Simulation summary

When ErYAl2O6 (Pmc21, No. 26) (temperature: 300, mass of: Y, mass: 167.3) is calculated with Boltzmann equation in r2SCAN, with Y's mass set to 167.3, the mean lattice thermal conductivity at 300 K by the Boltzmann equation in r2SCAN, with one element's mass changed is 11.00 W/(m K), the lattice thermal conductivity in its best direction at 300 K by the Boltzmann equation in r2SCAN, with one element's mass changed is 12.07 W/(m K), the lattice thermal conductivity in its worst direction at 300 K by the Boltzmann equation in r2SCAN, with one element's mass changed is 9.47 W/(m K), the ratio of the best direction's lattice thermal conductivity to the worst's at 300 K by the Boltzmann equation in r2SCAN, with one element's mass changed is 1.27, the mean lattice thermal conductivity with one isotope of each element at 300 K by the Boltzmann equation in r2SCAN, with one element's mass changed is 11.06 W/(m K) and the mean width of the phonons, as a share of their frequency, at 300 K by the Boltzmann equation in r2SCAN, with one element's mass changed is 1.53 %.
When MgCd3Se4 (P-43m, No. 215) (temperature: 300, mass of: Cd, mass: 200.6) is calculated with Boltzmann equation in r2SCAN+rVV10, with Cd's mass set to 200.6, the mean lattice thermal conductivity at 300 K by the Boltzmann equation in r2SCAN, with one element's mass changed is 4.01 W/(m K), the lattice thermal conductivity in its best direction at 300 K by the Boltzmann equation in r2SCAN, with one element's mass changed is 4.01 W/(m K), the lattice thermal conductivity in its worst direction at 300 K by the Boltzmann equation in r2SCAN, with one element's mass changed is 4.01 W/(m K), the ratio of the best direction's lattice thermal conductivity to the worst's at 300 K by the Boltzmann equation in r2SCAN, with one element's mass changed is 1.00, the mean lattice thermal conductivity with one isotope of each element at 300 K by the Boltzmann equation in r2SCAN, with one element's mass changed is 4.09 W/(m K) and the mean width of the phonons, as a share of their frequency, at 300 K by the Boltzmann equation in r2SCAN, with one element's mass changed is 2.20 %.
When KDyCdTe3 (Cmcm, No. 63) (temperature: 300, mass of: K, mass: 132.9) is calculated with Boltzmann equation in r2SCAN+rVV10, with K's mass set to 132.9, the mean lattice thermal conductivity at 300 K by the Boltzmann equation in r2SCAN, with one element's mass changed is 0.73 W/(m K), the lattice thermal conductivity in its best direction at 300 K by the Boltzmann equation in r2SCAN, with one element's mass changed is 1.20 W/(m K), the lattice thermal conductivity in its worst direction at 300 K by the Boltzmann equation in r2SCAN, with one element's mass changed is 0.37 W/(m K), the ratio of the best direction's lattice thermal conductivity to the worst's at 300 K by the Boltzmann equation in r2SCAN, with one element's mass changed is 3.26, the mean lattice thermal conductivity with one isotope of each element at 300 K by the Boltzmann equation in r2SCAN, with one element's mass changed is 0.73 W/(m K) and the mean width of the phonons, as a share of their frequency, at 300 K by the Boltzmann equation in r2SCAN, with one element's mass changed is 3.00 %.